monoclinic GaTeSe2 (Pm) by r2SCAN+rVV10 => band centre from the valence band top (filled shells, Te 5p) -3.40 eV, electrons per atom (filled shells, Se 4p) 4.4, band centre from the valence band top (filled shells, Se 4p) -2.67 eV
CsLuMgSe3 (Cmcm) by r2SCAN+rVV10 => band centre from the valence band top (filled shells, Se 4p) -1.62 eV
hexagonal Hg3AsS4Br (P6_3mc) by DFT-r2SCAN => band centre from the valence band top (filled shells, S 3p) -2.44 eV, electrons per atom (filled shells, Br 4p) 5.7, band centre from the valence band top (filled shells, Br 4p) -1.53 eV
monoclinic Tl3Pa2PuTe6 (C2/m) by r2SCAN+rVV10 => band centre from the valence band top (filled shells, Te 5p) -3.23 eV
triclinic Gd7CoI12 (P1) by r2SCAN+rVV10 => band centre from the valence band top (filled shells, I 5p) -4.29 eV
rhombohedral KNa2AsBr6 (R3) by r2SCAN+rVV10 => band centre from the valence band top (filled shells, Br 4p) -1.28 eV
triclinic NaAg2SbCl8 (P-1) by r2SCAN+rVV10 => band centre from the valence band top (filled shells, Cl 3p) -2.67 eV
rhombohedral Cs4PbCl6 (R-3c) by r2SCAN+rVV10 => band centre from the valence band top (filled shells, Cl 3p) -1.42 eV
trigonal NiSnBr6 (P-31c) by r2SCAN+U+rVV10 => band centre from the valence band top (filled shells, Br 4p) -1.63 eV
monoclinic Cs4Ge2S7 (C2/c) by r2SCAN+rVV10 => band centre from the valence band top (filled shells, S 3p) -1.59 eV
orthorhombic CsCuNpTe3 (Cmcm) by r2SCAN+rVV10 => band centre from the valence band top (filled shells, Np 5f) -0.91 eV, electrons per atom (filled shells, Te 5s) 1.7, band centre from the valence band top (filled shells, Te 5s) -10.46 eV, electrons per atom (filled shells, Te 5p) 4.6, band centre from the valence band top (filled shells, Te 5p) -1.95 eV
monoclinic K3Lu2As3 (P2_1/m) by r2SCAN+rVV10 => band centre from the valence band top (filled shells, As 4s) -9.54 eV, electrons per atom (filled shells, As 4p) 4.3, band centre from the valence band top (filled shells, As 4p) -1.38 eV